DFT results

## La3BiPO (P21/m)
r2SCAN+rVV10 results
unscreened Drude plasma energy: 2.09 eV
lowest principal unscreened plasma frequency: 1.65 eV
lowest bulk plasmon energy: 12.18 eV
opaque-surface solar absorptance α_sol: 69 %
luminous transmittance of a 10 nm thick film: 49 %
width of the hyperbolic region: 0.00 eV

## IrHgIn₃ (Pm-3m, cubic)
DFT-r2SCAN results
unscreened Drude plasma energy: 2.83 eV
lowest bulk plasmon energy: 0.69 eV
width of the transparency window above the plasmon: 0.32 eV
opaque-surface solar absorptance α_sol: 57 %
luminous transmittance of a 10 nm thick film: 20 %
mean ε2 over 800–2500 nm (interband only, no Drude term): 2.8

## BaZn₅ (Cmcm, orthorhombic)
DFT-r2SCAN results
unscreened Drude plasma energy: 3.93 eV
lowest principal unscreened plasma frequency: 3.36 eV
lowest bulk plasmon energy: 10.55 eV
plasmonic figure of merit −ε′/ε″ at 633 nm: 0.03
opaque-surface solar absorptance α_sol: 38 %
luminous transmittance of a 10 nm thick film: 17 %

## MoNi₉Ga₂ (P4/mmm, tetragonal)
DFT-r2SCAN results
unscreened Drude plasma energy: 2.29 eV
lowest principal unscreened plasma frequency: 1.74 eV
lowest bulk plasmon energy: 16.41 eV
plasmonic figure of merit −ε′/ε″ at 633 nm: 0.27
opaque-surface solar absorptance α_sol: 33 %
luminous transmittance of a 10 nm thick film: 15 %

## La₆Au₅Sn (Cmmm, orthorhombic)
DFT-r2SCAN results
unscreened Drude plasma energy: 3.21 eV
lowest principal unscreened plasma frequency: 3.13 eV
lowest bulk plasmon energy: 11.67 eV
plasmonic figure of merit −ε′/ε″ at 633 nm: 0.49
opaque-surface solar absorptance α_sol: 38 %
luminous transmittance of a 10 nm thick film: 35 %

## RhO2 (Pa-3)
DFT-r2SCAN results
unscreened Drude plasma energy: 2.42 eV
lowest bulk plasmon energy: 10.31 eV
opaque-surface solar absorptance α_sol: 62 %
luminous transmittance of a 10 nm thick film: 55 %
mean ε2 over 800–2500 nm (interband only, no Drude term): 16

## Sc2TaNbC4 (P2/m)
DFT-r2SCAN results
unscreened Drude plasma energy: 3.45 eV
lowest principal unscreened plasma frequency: 3.33 eV
opaque-surface solar absorptance α_sol: 50 %
luminous transmittance of a 10 nm thick film: 30 %
mean ε2 over 800–2500 nm (interband only, no Drude term): 26

## ZrPdGa₅ (P4/mmm, tetragonal)
DFT-r2SCAN results
unscreened Drude plasma energy: 5.64 eV
lowest principal unscreened plasma frequency: 4.05 eV
lowest bulk plasmon energy: 14.71 eV
plasmonic figure of merit −ε′/ε″ at 633 nm: 0.03
opaque-surface solar absorptance α_sol: 35 %
luminous transmittance of a 10 nm thick film: 20 %

## Bi₆AsO₁₂ (R-3, rhombohedral)
DFT-r2SCAN results
unscreened Drude plasma energy: 1.51 eV
opaque-surface solar absorptance α_sol: 82 %
luminous transmittance of a 10 nm thick film: 88 %
width of the hyperbolic region: 0.00 eV
mean ε2 over 800–2500 nm (interband only, no Drude term): 1.7

## YRh2Pt (R-3m)
DFT-r2SCAN results
unscreened Drude plasma energy: 3.41 eV
lowest principal unscreened plasma frequency: 3.32 eV
lowest bulk plasmon energy: 9.85 eV
plasmonic figure of merit −ε′/ε″ at 633 nm: 0.32
opaque-surface solar absorptance α_sol: 33 %
luminous transmittance of a 10 nm thick film: 19 %

## YTh₂B₆C₃ (P6/mmm, hexagonal)
DFT-r2SCAN results
unscreened Drude plasma energy: 4.50 eV
lowest bulk plasmon energy: 17.19 eV
opaque-surface solar absorptance α_sol: 50 %
luminous transmittance of a 10 nm thick film: 36 %
width of the hyperbolic region: 0.00 eV
mean ε2 over 800–2500 nm (interband only, no Drude term): 18

## Ba2Zn5Si3 (P4mm)
DFT-r2SCAN results
unscreened Drude plasma energy: 3.61 eV
lowest principal unscreened plasma frequency: 2.11 eV
lowest bulk plasmon energy: 12.18 eV
opaque-surface solar absorptance α_sol: 47 %
luminous transmittance of a 10 nm thick film: 21 %
width of the hyperbolic region: 0.00 eV